Computed values

Compound; Symmetry; Case; Functional; Remark; net magnetic moment μ [μB/atom]
SnRu₂Mg₂; -; film with its surfaces parallel to the (100) planes, around 10 Å in thickness, indices relative to the ordered structure's axes, outermost Mg exchanged for Cd; hybrid DFT (HSE06); doubtful: the cells may be in different spin or electronic states, so their differences needn't come from the stated change; 0.16
RhPdCu2ZnAl3; R3m; -; HSEsol; -; 0.00
UScLiSe₄; Imma; -; r2SCAN+rVV10; -; 0.00
CrBaS₂; P4/nmm; -; WC; -; 0.99
Ta2Se2S; P21/m; -; DFT (r2SCAN); -; 0.00
FeCoPdNi; P4mm; (110) surface, 7.2 Å film; hybrid DFT (HSE06); -; 1.62
Ni6ZnIn; P-6m2; spins ferromagnetic; WC; -; 0.18
PbCr2O6; P-31m; -; HSE12s; -; 0.25
TaTe₅; Cmcm; -; rev-vdW-DF2; -; 0.00
manganese(II) metasilicate; P2₁/c; -; vdW-DF3-opt2; in its own antiferromagnetic order; 0.00
Li6Pu2O7; P-1; -; DFT (r2SCAN); -; 0.00
Mn₂AgRb₃Br₉; P3̄m1; -; r2SCAN+U+rVV10; -; 0.60